Calculations on a Te(i) center in Bi2Te3 (space group C2/m) (optimal growth conditions for forming the defect) with r²SCAN+rVV10 with HSE06 band edges (remark: further charges may be stable) yield a formation energy with Fermi level at valence band top (charge 0) of 1.17 eV, a formation energy with Fermi level at valence band top (charge -1) of 2.00 eV and a formation energy with Fermi level at valence band top (charge -2) of 2.42 eV.
With r²SCAN with HSE06 band edges, we obtain for a Si(i) center in Ca5Si2O11C (space group P21/c) (optimal growth conditions for forming the defect) (remark: further charges may be stable) a formation energy with Fermi level at valence band top (charge +4) of -3.98 eV, a formation energy with Fermi level at valence band top (charge +1) of 3.90 eV and a formation energy with Fermi level at valence band top (charge 0) of 7.53 eV.
Calculations on Cl on O's site in La3InO6 (space group Cmc21) (site 4a at 0 0.47 0.73, in the growth that favours it most) with r²SCAN with HSE06 band edges yield a formation energy with Fermi level at valence band top (charge +1) of -1.38 eV and a formation energy with Fermi level at valence band top (charge -1) of 5.40 eV.
Calculations on interstitial H in InSiTe (space group R-3m) (in the growth that favours it most) with r²SCAN+rVV10 with HSE06 band edges yield a formation energy with Fermi level at valence band top (charge +1) of 1.36 eV and a formation energy with Fermi level at valence band top (charge -1) of 1.96 eV.
With r²SCAN with HSE06 band edges, we obtain for Si on As's site in Ca3Ge2As4 (space group P21/c) (site 4e at 0.49 0.2 0.77, in the growth that favours it most) a formation energy with Fermi level at valence band top (charge +1) of 2.20 eV, a formation energy with Fermi level at valence band top (charge 0) of 1.67 eV and a formation energy with Fermi level at valence band top (charge -1) of 1.94 eV.
Calculations on a F(S) center in Ga2Mg2SeS4 (space group P-3m1) (2d position, fractional coordinates 1/3, 2/3, 0.81, growth conditions that best promote this defect) with r²SCAN+rVV10 with HSE06 band edges yield a formation energy with Fermi level at valence band top (charge +1) of 0.87 eV, a formation energy with Fermi level at valence band top (charge 0) of 1.28 eV and a formation energy with Fermi level at valence band top (charge -1) of 2.09 eV.
Calculations on Hf vacancy in RbLiHfS3 (space group Cmcm) (in the growth that favours it most) with r²SCAN with HSE06 band edges (remark: further charges may be stable) yield a formation energy with Fermi level at valence band top (charge -2) of 5.25 eV and a formation energy with Fermi level at valence band top (charge -4) of 7.91 eV.
With r²SCAN with HSE06 band edges, we obtain for an O(F) center in β-AlF3 (4c position, (x, y, z) = (0, 0.03, 0.25), growth chemical potentials minimizing the defect's E_form) a formation energy with Fermi level at valence band top (charge 0) of 1.87 eV and a formation energy with Fermi level at valence band top (charge -1) of 6.98 eV.
With r²SCAN with HSE06 band edges, we obtain for a C(Al) center in rhombohedral Al4C3 (space group R-3m) (6c position, (x, y, z) = (0, 0, 0.13), growth chemical potentials minimizing the defect's E_form) a formation energy with Fermi level at valence band top (charge +1) of 2.80 eV, a formation energy with Fermi level at valence band top (charge 0) of 4.73 eV and a formation energy with Fermi level at valence band top (charge -1) of 7.38 eV.
With r²SCAN with HSE06 band edges, we obtain for an Al(Pb) center in PbNa4O4 (space group P-1) (optimal growth conditions for forming the defect) a formation energy with Fermi level at valence band top (charge -1) of 2.79 eV.
Calculations on a V(S) center in CoSbS3 (space group Pnma) (4c position, (x, y, z) = (0.28, 0.25, 0.21), growth chemical potentials minimizing the defect's E_form) with r²SCAN with HSE06 band edges (remark: further charges may be stable) yield a formation energy with Fermi level at valence band top (charge 0) of 1.23 eV and a formation energy with Fermi level at valence band top (charge -1) of 2.01 eV.
Calculations on vanadium at the Hg position in BeHgTe2 (space group I-42d) (optimal growth conditions for forming the defect) with r²SCAN+rVV10 with HSE06 band edges (remark: further charges may be stable) yield a formation energy with Fermi level at valence band top (charge +1) of 0.53 eV, a formation energy with Fermi level at valence band top (charge 0) of 1.09 eV, a formation energy with Fermi level at valence band top (charge -1) of 2.87 eV and a formation energy with Fermi level at valence band top (charge -2) of 5.20 eV.